DFT results

We ran DFT (r2SCAN) on YbNaSiO<sub>4</sub> [#62] (at 300 K) and found that its frequency below which phonons contribute 50% of κ<sub>L</sub> is 58 1/cm and its frequency below which phonons contribute 90% of κ<sub>L</sub> is 143 1/cm.

When zinc-blende BePo [F-43m] (at 300 K) is calculated with DFT (r2SCAN), the frequency below which phonons contribute 50% of κ<sub>L</sub> is 58 1/cm and the frequency below which phonons contribute 90% of κ<sub>L</sub> is 92 1/cm.

When C<sub>4</sub>H<sub>4</sub>Li<sub>2</sub>O<sub>6</sub> [#20] (at 300 K) is calculated with r2SCAN+rVV10, the frequency below which phonons contribute 50% of κ<sub>L</sub> is 58 1/cm.

We ran DFT (r2SCAN) on Gd<sub>2</sub>SrO<sub>4</sub> [#62] (at 300 K) and found that its frequency below which phonons contribute 50% of κ<sub>L</sub> is 56 1/cm and its frequency below which phonons contribute 90% of κ<sub>L</sub> is 146 1/cm.

When CoWO₃F₂ [Cmcm, #63] (T = 300 K) is calculated with r2SCAN+U, the frequency below which phonons contribute 50% of κ<sub>L</sub> is 75 1/cm and the frequency below which phonons contribute 90% of κ<sub>L</sub> is 736 1/cm.

When AlMn<sub>4</sub>CuSe<sub>8</sub> [#216] (at 300 K) is calculated with DFT (r2SCAN), the frequency below which phonons contribute 50% of κ<sub>L</sub> is 40 1/cm and the frequency below which phonons contribute 90% of κ<sub>L</sub> is 91 1/cm.

When Al6(BO3)5F3 [P63/m] (at 300 K) is calculated with DFT (r2SCAN), the frequency below which phonons contribute 50% of κ<sub>L</sub> is 98 1/cm and the frequency below which phonons contribute 90% of κ<sub>L</sub> is 262 1/cm.

We ran DFT (r2SCAN) on L12 SnNi<sub>3</sub> [#221] (at 600 K) and found that its frequency below which phonons contribute 50% of κ<sub>L</sub> is 114 1/cm and its frequency below which phonons contribute 90% of κ<sub>L</sub> is 193 1/cm.

We ran DFT (r2SCAN) on Ta<sub>2</sub>RuO<sub>7</sub>F [#65] (at 300 K) and found that its frequency below which phonons contribute 50% of κ<sub>L</sub> is 92 1/cm and its frequency below which phonons contribute 90% of κ<sub>L</sub> is 236 1/cm.

When GaZnAgS<sub>3</sub> [#8] (at 600 K) is calculated with DFT (r2SCAN), the frequency below which phonons contribute 50% of κ<sub>L</sub> is 29 1/cm and the frequency below which phonons contribute 90% of κ<sub>L</sub> is 116 1/cm.

We ran DFT (r2SCAN) on InS [Pnnm] (at 600 K) and found that its frequency below which phonons contribute 50% of κ<sub>L</sub> is 32 1/cm and its frequency below which phonons contribute 90% of κ<sub>L</sub> is 85 1/cm.

We ran DFT (r2SCAN) on Cd<sub>2</sub>GeP<sub>4</sub> [#62] (at 300 K) and found that its frequency below which phonons contribute 50% of κ<sub>L</sub> is 36 1/cm and its frequency below which phonons contribute 90% of κ<sub>L</sub> is 114 1/cm.

We ran r2SCAN+rVV10 on PtRb<sub>2</sub>Te<sub>2</sub> [#71] (at 300 K) and found that its frequency below which phonons contribute 50% of κ<sub>L</sub> is 30 1/cm and its frequency below which phonons contribute 90% of κ<sub>L</sub> is 71 1/cm.

We ran DFT (r2SCAN) on TiCa<sub>2</sub>O<sub>4</sub> [#62] (at 300 K) and found that its frequency below which phonons contribute 50% of κ<sub>L</sub> is 71 1/cm and its frequency below which phonons contribute 90% of κ<sub>L</sub> is 171 1/cm.

We ran DFT (r2SCAN) on Ti3Si [P42/n] (at 300 K) and found that its frequency below which phonons contribute 50% of κ<sub>L</sub> is 67 1/cm and its frequency below which phonons contribute 90% of κ<sub>L</sub> is 144 1/cm.

We ran DFT (r2SCAN) on CuMg<sub>2</sub>P<sub>2</sub>O<sub>8</sub> [#2] (at 600 K) and found that its frequency below which phonons contribute 50% of κ<sub>L</sub> is 84 1/cm and its frequency below which phonons contribute 90% of κ<sub>L</sub> is 228 1/cm.